First-principles data

Task: estimate the DFT-r2SCAN result for CaMgCu$_{2}$ [#166].
Answer: volume of the conventional unit cell (hexagonal axes) 248.6 Å³ and number of formula units Z 3

Q: What does SevenNet-0 (machine-learned potential) give for Ti6CN5 [Cmmm]?
A: The unit cell volume (Z = 2) is 232.3 Å³.